{"formula": "Ni2CuIn2", "sg": "P-3m1", "xc": "PBEsol+DMFT", "Sommerfeld coefficient [mJ/(mol K²)]": 8.240}
{"formula": "tetragonal ErPdAsP", "sg": "P4/nmm", "xc": "PBEsol+DMFT", "Sommerfeld coefficient [mJ/(mol K²)]": 6.972}